Calculated properties

Compound; Symmetry; Method; Result
Al2Cu; Immm, No. 71; EAM (force field); "unit cell volume 91.52 Å³; number of atoms in the cell 6; volume per atom 15.25 Å³"
Li3AuI4; Amm2; r²SCAN; "unit cell volume 528.3 Å³; number of formula units Z 2"